Calculations on Be (space group P63/mmc) with DFT-PBEsol yield a N(E) within ~0.2 eV of EF of 0.069 states/eV per atom, an intraband plasma frequency ωp (isotropic average) of 5.728 eV, an intraband plasma energy for polarisation parallel to the basal plane of 6.086 eV, an intraband plasma energy for polarisation parallel to the c axis of 4.935 eV, a (ρλ)_avg over directions of 18.89 10⁻¹⁶ Ω m² and an in-plane ρ0 × λ (⊥ c) of 17.22 10⁻¹⁶ Ω m².
Calculations on BaZn(CO3)F2 (space group P63/m) (temp. 300 K) with DFT-r2SCAN yield a median mean free path Λ of thermal energy carriers of 12 nm, a median vg (heat carriers) of 2.4 km/s and a median relaxation time of heat-carrying phonons of 4.3 ps.